{"formula": "InGa2AlAs4", "sg": "Cm", "xc": "PBEsol", "unit cell volume [Å³]": 383.9, "number of formula units Z": 2}
{"formula": "trigonal ZnCdMgO3", "sg": "P3m1", "xc": "SevenNet-l3i5 (machine-learned potential)", "conventional cell volume (Z = 2) [Å³]": 165.9, "volume per atom [Å³]": 13.83}
{"formula": "cubic NiYSb", "sg": "F-43m", "xc": "LDA", "volume of the conventional unit cell [Å³]": 238.2, "number of formula units Z": 4}
{"formula": "Tm2WO6", "sg": "P42/mnm", "xc": "PBE", "volume of the conventional unit cell (18 atoms) [Å³]": 239.8, "volume per atom [Å³]": 13.32}
{"formula": "B2 FeCo", "xc": "PBE", "unit cell volume [Å³]": 23.04, "number of formula units Z": 1, "volume per atom [Å³]": 11.52}
{"formula": "monoclinic Cd4N6ICl", "sg": "C2", "xc": "PET-OMat-S (machine-learned potential)", "remark": "doubtful: it relaxed to a cell whose proportions differ from the given one's by over 8%", "volume of the conventional unit cell [Å³]": 389.1, "number of formula units Z": 2}
{"formula": "TiAuAl", "sg": "P63/mmc", "xc": "r2SCAN", "unit cell volume [Å³]": 97.29, "number of atoms in the cell": 6}
{"formula": "orthorhombic Zn3O5C", "sg": "Pmn2_1", "xc": "r2SCAN+rVV10", "conventional cell volume [Å³]": 210.2, "number of formula units Z": 2}
{"formula": "Pt3Si", "sg": "C2/m", "xc": "PET-OMat-S (machine-learned potential)", "unit cell volume [Å³]": 242.8, "number of atoms in the cell": 16}
{"formula": "monoclinic ZrNa2Ge2O7", "sg": "C2/c", "xc": "r2SCAN", "conventional cell volume (48 atoms) [Å³]": 620.6}
{"formula": "cubic In2CuO4", "sg": "Fd-3m", "xc": "PBEsol", "volume of the unit cell (56 atoms) [Å³]": 704.1}
{"formula": "CuPt-ordered In0.5Al0.5P", "xc": "GFN1-xTB (tight binding)", "volume of the unit cell (hexagonal axes) [Å³]": 285.9, "number of atoms in the cell": 12}